Calculations on C26H20CoN10S2 (C2/m) with r2SCAN+rVV10 shifted to the HSE06 gap yield a refractive index at 589 nm (perpendicular to the bc plane) of 1.66, a refractive index at 589 nm (along b) of 1.78 and a refractive index at 589 nm (along c) of 1.96.